Calculated properties

r2SCAN meta-GGA predicts that a low-temperature phase BiMn(10-10) slab in P63/mmc (outermost layer Bi, subsurface 2 Mn) has a scalar surface stress ½ Tr f (positive if tensile) of 0.7 N/m.